According to AM05, SnP2S6 in R3, no. 146 (remark: it relaxed far from the starting structure) has a cell volume V (hexagonal axes) of 1027 Å³ and a number of formula units Z of 3.

According to PET-MAD-S 1.6+D3(BJ) (machine-learned potential), MgHg3SeTe3 in R3m, no. 160 has a cell volume V (hexagonal axes) of 784.4 Å³ and a number of formula units Z of 3.

According to PBE, cubic CdS in F-43m, no. 216 has a cell volume V of 208.8 Å³ and a number of atoms in the cell of 8.

According to PBE, HfZrSiGe in Pmma, no. 51 has a cell volume V (8 atoms) of 149.1 Å³.